Compound, Space group, Theory, Result
KCoMnCl5, "C2/c, monoclinic", r2SCAN+U+rVV10 shifted to the HSE06 gap, refractive index at long wavelengths 1.72; electronic permittivity 2.96; refractive index at 589 nm 1.75; birefringence at long wavelengths 0.028; birefringence at 589 nm 0.031; Abbe number 36
Cu2CrS4, "P-42m, tetragonal", r2SCAN+rVV10 shifted to the HSE06 gap, refractive index at long wavelengths 2.95; electronic permittivity 8.68; refractive index at 589 nm 3.87; birefringence at long wavelengths 0.326; birefringence at 589 nm 1.137; onset of direct absorption at 1 per μm 1.71 eV
Tl2PuBr6, "P-31m, trigonal", r2SCAN+rVV10 shifted to the HSE06 gap, refractive index at long wavelengths 2.02; electronic permittivity 4.10; refractive index at 589 nm 2.26; birefringence at long wavelengths 0.088; birefringence at 589 nm 0.408; onset of direct absorption at 1 per μm 1.86 eV
MgSbAsO6, "P-31c, trigonal", r2SCAN shifted to the HSE06 gap, refractive index at long wavelengths 1.85; electronic permittivity 3.41; refractive index at 589 nm 1.87; birefringence at long wavelengths 0.085; birefringence at 589 nm 0.088; Abbe number 51
C11H12O3, "P21, monoclinic", r2SCAN+rVV10 shifted to the HSE06 gap, refractive index at long wavelengths 1.63; electronic permittivity 2.67; refractive index at 589 nm 1.65; birefringence at long wavelengths 0.081; birefringence at 589 nm 0.089; Abbe number 55
icosahedral boron arsenide (B6As), -, r2SCAN shifted to the HSE06 gap, refractive index at long wavelengths 2.69; electronic permittivity 7.22; refractive index at 589 nm 2.79; birefringence at long wavelengths 0.074; birefringence at 589 nm 0.095; Abbe number 24
CsRbCa2Sb2, P4mm, r2SCAN+rVV10 shifted to the HSE06 gap, refractive index at long wavelengths 2.43; electronic permittivity 5.89; refractive index at 589 nm 2.82; birefringence at long wavelengths 0.002; birefringence at 589 nm 0.028; onset of direct absorption at 1 per μm 2.51 eV
vanadium tetrafluoride, "C2/c, monoclinic", r2SCAN+U+rVV10 shifted to the HSE06 gap, refractive index at long wavelengths 1.65; electronic permittivity 2.71; refractive index at 589 nm 1.67; birefringence at long wavelengths 0.163; birefringence at 589 nm 0.175; Abbe number 31
rhombohedral double perovskite Ba2BiTaO6, -, r2SCAN shifted to the HSE06 gap+SOC, refractive index at long wavelengths 2.24; electronic permittivity 5.02; refractive index at 589 nm 2.34; birefringence at long wavelengths 0.021; birefringence at 589 nm 0.017; Abbe number 14
PbOsF7, "P-1, triclinic", r2SCAN+rVV10 shifted to the HSE06 gap, refractive index at long wavelengths 1.78; electronic permittivity 3.18; refractive index at 589 nm 1.81; birefringence at long wavelengths 0.020; birefringence at 589 nm 0.021; Abbe number 33
scheelite zirconium germanate, -, r2SCAN shifted to the HSE06 gap, refractive index at long wavelengths 2.03; electronic permittivity 4.12; refractive index at 589 nm 2.06; birefringence at long wavelengths 0.047; birefringence at 589 nm 0.051; Abbe number 46
C9H19BN4O5, "Cc, monoclinic", r2SCAN+rVV10 shifted to the HSE06 gap, refractive index at long wavelengths 1.61; electronic permittivity 2.60; refractive index at 589 nm 1.63; birefringence at long wavelengths 0.057; birefringence at 589 nm 0.059; Abbe number 75
Mg3(TeO3)2Cl2, "C2/m, monoclinic", r2SCAN+rVV10 shifted to the HSE06 gap, refractive index at long wavelengths 1.81; electronic permittivity 3.26; refractive index at 589 nm 1.84; birefringence at long wavelengths 0.083; birefringence at 589 nm 0.091; Abbe number 31
RbTlCeCl6, "P-31c, trigonal", r2SCAN+rVV10 shifted to the HSE06 gap, refractive index at long wavelengths 1.83; electronic permittivity 3.35; refractive index at 589 nm 1.94; birefringence at long wavelengths 0.050; birefringence at 589 nm 0.059; onset of direct absorption at 1 per μm 2.63 eV
Ca2Cu3O4Br2, I4/mmm, r2SCAN shifted to the HSE06 gap, refractive index at long wavelengths 2.02; electronic permittivity 4.10; refractive index at 589 nm 2.12; birefringence at long wavelengths 0.340; birefringence at 589 nm 0.439; Abbe number 13
Ba6Bi3Sb, "P21/c, monoclinic", r2SCAN shifted to the HSE06 gap+SOC, refractive index at long wavelengths 3.06; electronic permittivity 9.36; refractive index at 589 nm 3.32; birefringence at long wavelengths 0.094; birefringence at 589 nm 0.230; onset of direct absorption at 1 per μm 1.01 eV